{"formula": "cubic Y2O3", "sg": "Ia-3", "xc": "r2SCAN", "unit-cell volume [Å³]": 1195, "number of atoms in the cell": 80}